Calculated properties

With WC, we obtain for LiAsF₆ (space group No. 148) a volume of the unit cell (hexagonal axes, Z = 3) of 270.5 Å³.
Calculations on RuZr₃CsSb₃ (space group No. 176) with r²SCAN+rVV10 yield a volume of the conventional unit cell of 511.7 Å³ and a number of atoms in the cell of 16.
Calculations on InCuCoNb (space group No. 216) with DFT-PBEsol yield a unit-cell volume of 230.7 Å³ and a number of formula units Z of 4.
Calculations on Ru₂La₂Ge (space group No. 15) with DFT-r2SCAN yield a conventional cell volume (Z = 4) of 437.4 Å³.
With MS2, we obtain for Ga₂LaSi₂ (space group No. 164) a volume of the conventional unit cell of 106.2 Å³ and a number of atoms in the cell of 5.
Calculations on YSc4N5 (space group I4/m) with PET-MAD-S 1.6 (machine-learned potential) yield a conventional cell volume (Z = 2) of 239.8 Å³.
Calculations on OsRb₂O₂F₄ (space group No. 12) with r²SCAN+D3(BJ)-ATM yield a volume of the conventional unit cell of 290.1 Å³ and a number of atoms in the cell of 18.
With PBE+U, we obtain for TiSiO₄ (space group No. 31) a volume of the conventional unit cell (12 atoms) of 114.2 Å³.
With DFT-PBEsol, we obtain for InLu₃P (space group No. 221) a cell volume V of 127.5 Å³, a number of formula units Z of 1 and a volume per atom of 25.51 Å³.
With SCAN+rVV10, we obtain for Te4Sb3AsI4 (space group Cm) a unit-cell volume of 870.2 Å³, a number of atoms in the cell of 24 and a volume per atom of 36.26 Å³.
With r²SCAN+rVV10, we obtain for Al₈O₇Cl₈ (space group No. 25) a cell volume (Z = 1) of 350.3 Å³.
With rev-vdW-DF2, we obtain for GaIn₃Se₃S (space group No. 8) a volume of the unit cell of 444.9 Å³ and a number of atoms in the cell of 16.
Calculations on Cs2Li2PtO4 (space group C2/m) with r²SCAN+D3(BJ)-ATM yield a unit cell volume of 258.0 Å³, a number of atoms in the cell of 18 and a volume per atom of 14.33 Å³.
With EAM (force field), we obtain for L12 Pd₃Ti a unit cell volume of 62.91 Å³, a number of formula units Z of 1 and a volume per atom of 15.73 Å³.
With DFT-r2SCAN, we obtain for WMnB (space group Cmcm) a cell volume V of 137.8 Å³, a number of atoms in the cell of 12 and a volume per atom of 11.48 Å³.
Calculations on Au₂LiSi (space group No. 62) with DFT-r2SCAN yield a unit cell volume of 274.6 Å³ and a number of atoms in the cell of 16.